Simulation summary

compound, space group, theory, remark, result
SrNiTiS₃, P2₁/m, HSE06, -, calculated least direct gap 1.15 eV
Zr2TeSe3, Cc, r²SCAN+rVV10, -, calculated least direct gap 0.25 eV; calculated band gap with spin-orbit coupling 0.07 eV
Na₅Ho₄Si₄O₁₆F, I-4, r2SCAN, 4f levels left out, calculated least direct gap 5.75 eV
YSbO4, P-1, HSE06, -, calculated least direct gap 4.43 eV; calculated band gap with spin-orbit coupling 4.35 eV; calculated least direct gap with spin-orbit coupling 4.43 eV
AgHfO(PO4), C2/c, HSE06, -, calculated least direct gap 4.62 eV; calculated band gap with spin-orbit coupling 4.57 eV; calculated least direct gap with spin-orbit coupling 4.57 eV
Rb₃VO₃S, P2₁/m, r2SCAN, -, calculated least direct gap 3.46 eV
C₁₆H₁₈O₄, P2₁/c, HSE06, -, calculated least direct gap 4.39 eV; calculated band gap with spin-orbit coupling 4.39 eV
Ca₂FePdH₆, C2/m, HSE06, -, calculated least direct gap 1.88 eV
Hg₃BeS₄, I-42m, HSE06, -, calculated least direct gap 1.39 eV; density 6.87 g/cm³; energy above competing phases 33 meV/atom
LiH3F4, R-3c, HSE06, -, calculated least direct gap 10.34 eV; calculated band gap with spin-orbit coupling 10.34 eV
RbTl₂MoBr₈, P2/m, HSE06, -, calculated least direct gap 0.57 eV
LaAuO, P4/nmm, HSE06, -, calculated least direct gap 0.89 eV; calculated band gap with spin-orbit coupling 0.35 eV; calculated least direct gap with spin-orbit coupling 0.84 eV
C6H10Cl2CuN14, P21/c, HSE06, -, calculated least direct gap 3.45 eV
Zn2GaO2N, Cmc21, HSE06, -, calculated least direct gap 2.39 eV
CaCrF₅, Immm, r²SCAN+U, -, calculated least direct gap 3.49 eV
SO2Cl2, Fdd2, HSE06, -, calculated least direct gap 5.52 eV; calculated band gap with spin-orbit coupling 5.52 eV